Within PBEsol, V2Fe3Sn3 [#47] is found to have a unit cell volume of 120.9 Å³ and a number of atoms in the cell of 8.
InGaNAs [R3m] was studied in r2SCAN+D4, where its unit cell volume (hexagonal axes) equals 452.7 Å³ and its number of formula units Z equals 6.
AlV [#187] was studied in PBEsol, where its unit cell volume equals 28.40 Å³ and its number of formula units Z equals 1.
Ag2In2GeSe6 [Cc] was studied in PBE, where its unit cell volume (44 atoms) equals 1223 Å³.
Within r2SCAN+D3(BJ), AlGaN2 [#123] is found to have a unit cell volume of 35.01 Å³ and a number of formula units Z of 1.
In2Ga3As3Bi2 [#160] was studied in rMS-RPBEl (remark: doubtful: the cell isn't fully relaxed), where its unit cell volume (hexagonal axes, 30 atoms) equals 879.2 Å³ and its volume per atom equals 29.31 Å³.
Within r2SCAN, Hf7TaC8 [Fm-3m] is found to have a unit cell volume of 785.9 Å³, a number of formula units Z of 4 and a volume per atom of 12.28 Å³.
Within PBEsol, Zn6S5Se [#21] is found to have a unit cell volume of 472.9 Å³ and a number of formula units Z of 2.
LaCo2SiGe [I4mm] was studied in PET-OMat-S (machine-learned potential), where its unit cell volume (Z = 2) equals 167.0 Å³.
Within PBEsol, Sc2AlN3 [#71] is found to have a unit cell volume of 123.3 Å³ and a number of formula units Z of 2.
Within PBEsol, Hf2ZrSi3N8 [#1] is found to have a unit cell volume of 161.9 Å³ and a number of formula units Z of 1.
Pb2Cd2S3Se [P4/mmm] was studied in MACE-MPA-0 (machine-learned potential), where its unit cell volume (8 atoms) equals 199.4 Å³.
Au2PdSn [#187] was studied in PBEsol, where its unit cell volume equals 81.01 Å³ and its number of atoms in the cell equals 4.
Within PBE, K2AgAs [#63] is found to have a unit cell volume of 493.4 Å³ and a number of atoms in the cell of 16.
Within r2SCAN, Sc3Zr5Co4Si8 [Pm] is found to have a unit cell volume of 318.8 Å³ and a number of formula units Z of 1.
Within MS-B86bl, InGa2AsBi2 [#119] is found to have a unit cell volume of 373.9 Å³ and a number of formula units Z of 2.